First-principles data

When Ti9Ta7N24 (titanium tantalum nitride) (space group R-3, #148) is calculated with r2SCAN meta-GGA, the unit-cell volume (hexagonal axes, Z = 3) is 1324 Å³.

We ran PET-MAD-S 1.6 (machine-learned potential) on ordered Ga0.5Al0.5N (space group P3m1, #156) and found that its unit-cell volume is 174.4 Å³ and its number of atoms in the cell is 16.

When GeNa4S8SnZn2 (space group P1, #1) is calculated with r²SCAN+rVV10, the unit-cell volume is 359.4 Å³ and the number of formula units Z is 1.

We ran r²SCANh on ZrCuSiAs-type AsLaOZn and found that its unit-cell volume is 152.3 Å³ and its number of formula units Z is 2.

When ordered HgS0.25Se0.5Te0.25 (space group Pmm2, #25) is calculated with Stillinger-Weber (force field), the unit-cell volume (8 atoms) is 228.9 Å³.

We ran DFT (PBE) on AlBN2 (space group Cm) and found that its unit-cell volume (16 atoms) is 141.5 Å³.

We ran PET-OMat-S (machine-learned potential) on WNbC2 (space group P31m) and found that its unit-cell volume (12 atoms) is 141.5 Å³.

When LiReO3 (lithium rhenium oxide) (space group R3c, #161) is calculated with r2SCAN meta-GGA, the unit-cell volume (hexagonal axes) is 299.0 Å³ and the number of formula units Z is 6.

We ran r2SCAN meta-GGA on Ge3S2Se (space group Immm, #71) and found that its unit-cell volume (12 atoms) is 245.8 Å³.

When intermetallic Mn3Co (space group Fm-3m, #225) is calculated with MEAM (force field), the unit-cell volume (Z = 4) is 189.5 Å³ and the volume per atom is 11.84 Å³.

When orthorhombic Br3CsPb is calculated with DFT (PBE), the unit-cell volume is 838.4 Å³ and the number of formula units Z is 4.

We ran r²SCAN+U on CoFe3O6 (cobalt iron oxide) (space group Cm, #8) and found that its unit-cell volume (20 atoms) is 219.0 Å³ and its volume per atom is 10.95 Å³.

We ran r2SCAN meta-GGA on Hg2STe2Zn (space group I-4m2, #119) and found that its unit-cell volume is 358.4 Å³, its number of formula units Z is 2 and its volume per atom is 29.87 Å³.

We ran DFT (PBE) on intermetallic FeCoPtNi9 (space group P3m1, #156) and found that its unit-cell volume is 137.2 Å³ and its number of atoms in the cell is 12.

When intermetallic Pt2NiIrAl6 (space group P3m1, #156) is calculated with optPBE-vdW, the unit-cell volume (10 atoms) is 157.8 Å³.

When GeHfO8Si2 (space group Cmmm, #65) is calculated with DFT (PBEsol), the unit-cell volume (24 atoms) is 225.5 Å³.